Computed values

According to r2SCAN, ZrIrPdZn intermetallic (space group I4̄m2, No. 119) has a states at the Fermi level per eV per atom of its element (Zr 4d) of 0.49, a states at the Fermi level per eV per atom of its element (Ir 5d) of 0.18, a states at the Fermi level per eV per atom of its element (Pd 4d) of 0.10 and a states at the Fermi level per eV per atom of its element (Zn 3d) of 0.008.
At the LDA level, hafnium titanium niobium carbide (HfTiNbC₃) (space group I4mm, No. 107) shows a volume of 11.0 Å³/atom.
At the HSE06 level, Ca4Ni4Al (space group C2/m) (remark: doubtful) shows a density of states within about 0.2 eV of the Fermi level of 0.370 states/eV per atom.
According to PET-OMat-S (machine-learned potential), Ti5Mo4Fe (space group P4/mmm) has an energy of formation of -0.09 eV/atom.
According to r2SCAN, calcium zinc tungsten nitride (CaZn₂WN₄) (space group Pmn2₁, No. 31) has a quadrupole coupling size (Zn) of 5.48 MHz, a highest NQR line (Zn) of 1.63 MHz, a field gradient Vzz (W) of -16.2 ×10²¹ V/m² and a field gradient's asymmetry (W) of 0.14.
According to PBEsol, LaNa3Se3 (space group R-3) has a lowest optical phonon at the zone centre (negative if imaginary) of 55.24 cm⁻¹, an onset of strong absorption (10 per μm) of 3.104 eV, a reflectance at 589 nm of 20.01 %, a refractive index at 589 nm of 2.619, an extinction coefficient at 589 nm of 0.000 and a refractive index at 193 nm of 1.532.
At the r2SCAN level, Mg₃Au₄Zn₄ intermetallic (space group Immm, No. 71) shows an interband ε2 (3 eV) of 6.0 and an interband ε2 (5 eV) of 3.0.
At the r2SCAN level, FePd₈ intermetallic (space group I4/mmm, No. 139) shows a log moment slope with log volume of 0.36 and a hydrostatic bulk modulus of 185 GPa.
According to r2SCAN, YCu₈Zn₃ intermetallic (space group P3m1, No. 156) has an interband ε2 (0.5 eV) of 171, an interband ε2 (0.75 eV) of 69, an interband ε2 (1 eV) of 48, an interband ε2 (1.25 eV) of 35, an interband ε2 (1.5 eV) of 25 and an interband ε2 (2 eV) of 14.
According to HSE06, Zn3MoN4 (space group Pmn21) has a calculated least direct gap of 3.56 eV and a calculated band gap with spin-orbit coupling of 3.28 eV.
At the r²SCAN+rVV10 level, gold gallium telluride (AuGaTe₂) (space group Pna2₁, No. 33) shows a states at the Fermi level of 0.002 per eV per atom.
According to r2SCAN, barium gold zinc germanide (Ba₂Au₄Zn₃Ge) (space group P4̄m2, No. 115) has a quadrupole coupling size (Ge) of 21.5 MHz and a highest NQR line (Ge) of 3.59 MHz.
According to r²SCAN with HSE06 band edges, Sn replacing In in silver indium gallium oxide (Ag₂InGaO₄) (space group P3̄m1, No. 164) (in equilibrium with the phases into which the crystal would decompose) has a formation energy with Fermi level at valence band top (charge +1) of -0.97 eV and a formation energy with Fermi level at valence band top (charge 0) of 0.74 eV.
According to r2SCAN, calcium cadmium oxide (Ca₃Cd₂O₅) (space group C2/m, No. 12) has a mean Bader basin volume (Ca) of 11.3 Å³, a mean Bader basin volume (Cd) of 14.8 Å³ and a mean Bader basin volume (O) of 14.2 Å³.
At the r2SCAN level, La₆Cu₂Au intermetallic (space group Immm, No. 71) shows an energy of formation of -0.24 eV/atom.
At the r²SCAN+rVV10 level, VSe4At (space group C2/c) shows a volume of 28.2 Å³/atom.
According to r2SCAN, Ti4WCu3 (space group P4/mmm) has a lowest optical phonon at the zone centre (negative if imaginary) of 73.07 cm⁻¹.
At the r2SCAN level, dysprosium platinum germanide (DyPt₂Ge₂) (space group P4/nmm, No. 129) shows a mean Bader charge (Dy) of 1.75 e, a mean Bader charge (Pt) of -1.19 e and a mean Bader charge (Ge) of 0.32 e.
At the r2SCAN level, RuGe₄P₄ (space group P1, No. 1) (remark: signs depend on the cell's orientation) shows a piezoelectric stress coefficient (e11) of 0.24 C/m², a piezoelectric stress coefficient (e12) of 0.09 C/m², a piezoelectric stress coefficient (e13) of -0.02 C/m², a piezoelectric stress coefficient (e14) of 0.06 C/m², a piezoelectric stress coefficient (e15) of 0.02 C/m² and a piezoelectric stress coefficient (e16) of -0.04 C/m².
According to r2SCAN, SrTiSi2O7 (space group C2) has an elastic constant (C11) of 314 GPa, an elastic constant (C12) of 85.2 GPa, an elastic constant (C13) of 107 GPa, an elastic constant (C22) of 190 GPa, an elastic constant (C23) of 120 GPa and an elastic constant (C33) of 240 GPa.
At the r2SCAN level, Li2Zr2Ni2GaAl (space group P-4m2) shows a field gradient Vzz (Li) of 0.008 ×10²¹ V/m², a field gradient's asymmetry (Li) of 0.92, a quadrupole coupling size (Li) of 0.0081 MHz, a highest NQR line (Li) of 0.0046 MHz, a field gradient Vzz (Ni) of 0.53 ×10²¹ V/m² and a field gradient's asymmetry (Ni) of 0.97.
At the r²SCAN with HSE06 band edges level, antisite Zn on the Se sublattice in zinc beryllium selenide (ZnBe₃Se₄) (space group P4̄3m, No. 215) shows a unpaired electrons (charge +2) of 0.00, a unpaired electrons (charge +1) of 1, a unpaired electrons (charge 0) of 0.00, a unpaired electrons (charge -1) of 1 and a unpaired electrons (charge -2) of 0.00.
According to r²SCAN+rVV10 with HSE06 band edges, antisite Zn on the Sn sublattice in chalcopyrite-type ZnSnSb₂ (remark: further charges may be stable) has a transition level above valence band (0/-1) of 0.02 eV, a transition level below conduction band (0/-1) of 0.56 eV, a transition level above valence band (-1/-2) of 0.07 eV and a transition level below conduction band (-1/-2) of 0.51 eV.
According to r2SCAN, Ba(AsF₆)₂ (space group Pm3̄m, No. 221) has an energy above hull of 57 meV/atom, a cohesive energy of 3.90 eV/atom and a density of 3.32 g/cm³.